DFT-r2SCAN gives SrHfPt2Al (I-4m2) a C11 of 129 GPa, a C12 of 93.6 GPa, a C13 of 81.8 GPa, a C33 of 150 GPa, a C44 of 34.6 GPa and a C66 of 49.7 GPa. DFT-r2SCAN predicts that ZrTi2Pd4P4 (Pm) has a C46 of -1.7 GPa. r2SCAN+rVV10 and r2SCAN predicts that MoO3 (Pc) has a C11 of 76.3 GPa, a C12 of 10.6 GPa, a C13 of 52.1 GPa, a C22 of 74.4 GPa, a C23 of 0.3 GPa and a C33 of 109 GPa. DFT-r2SCAN predicts that Cu3Ag2Au2 (C2/m) has a C44 of 58.8 GPa, a C55 of 34.4 GPa, a C66 of 40.4 GPa, a C15 of -16.0 GPa, a C25 of -2.6 GPa and a C35 of 14.3 GPa. DFT-r2SCAN gives Hf7S12 (P-1) a C44 of 33.8 GPa, a C55 of 30.0 GPa, a C66 of 56.7 GPa, a C14 of -1.9 GPa, a C15 of 0.0 GPa and a C16 of 0.6 GPa. DFT-r2SCAN predicts that cubic Laves phase LaPt2 has a C11 of 223 GPa, a C12 of 123 GPa and a C44 of 75.2 GPa. DFT-r2SCAN gives Bi3O2(PO4)2 (P-1) a C45 of 0.6 GPa, a C46 of 5.9 GPa and a C56 of -2.0 GPa. DFT-r2SCAN predicts that Hf3ZrN (Pm-3m) has a C11 of 228 GPa, a C12 of 109 GPa and a C44 of 99.7 GPa. DFT-r2SCAN gives YCuZn2 (Cmcm) a C11 of 137 GPa, a C12 of 68.1 GPa, a C13 of 82.1 GPa, a C22 of 127 GPa, a C23 of 56.2 GPa and a C33 of 124 GPa. DFT-r2SCAN predicts that RbTaMoO6 (Imma) has a C44 of 95.6 GPa, a C55 of 107 GPa and a C66 of 76.4 GPa. r2SCAN+U gives ZnFe(O2)F5 (Imma) a C44 of 13.7 GPa, a C55 of 15.7 GPa and a C66 of 42.3 GPa. DFT-r2SCAN predicts that Zn2ScAsO6 (C2/c) has a C44 of 96.5 GPa, a C55 of 56.2 GPa, a C66 of 23.1 GPa, a C15 of -0.7 GPa, a C25 of 16.7 GPa and a C35 of -26.0 GPa.